According to DFT-PBEsol, ZrV$_2$C (Cmcm) has a volume of the unit cell (Z = 4) of 200.2 Å³.
According to RPBE, Cu$_2$InGaO$_4$ (P$\bar{3}$m1) has a volume of the unit cell of 107.3 Å³, a number of formula units Z of 1 and a volume per atom of 13.42 Å³.
According to PBE0, xenotime erbium phosphate has a volume of the unit cell of 280.1 Å³ and a number of atoms in the cell of 24.
According to BEEF-vdW, YPt (P6$_3$/mmc) has a volume of the unit cell of 96.76 Å³ and a number of formula units Z of 2.
According to BEEF-vdW, SrPdO$_3$ (P6$_3$/mmc) has a volume of the unit cell of 142.5 Å³ and a number of formula units Z of 2.
According to DFT (r2SCAN), ZrZn$_2$Al (P4/mmm) has a volume of the unit cell of 66.08 Å³ and a number of formula units Z of 1.
At the DFT (r2SCAN) level, LiAgF$_4$ (P2$_1$/c) shows a volume of the unit cell (Z = 2) of 148.4 Å³.
According to PET-MAD-S 1.6 (machine-learned potential), HgZn4SeTe4 (Cm) has a volume of the unit cell of 570.0 Å³ and a number of formula units Z of 2.